MgTiAs2O6 [P3m1] by DFT-r2SCAN -> largest coupling of a longitudinal thickness vibration 3.2 %, largest longitudinal piezoelectric strain coefficient 6.2 pC/N, largest longitudinal piezoelectric stress coefficient 0.71 C/m², largest transverse coefficient e31,f of a clamped film 0.65 C/m², largest longitudinal piezoelectric voltage coefficient 43.0 mV m/N, largest harvesting figure e31,f²/ε 1.7 GPa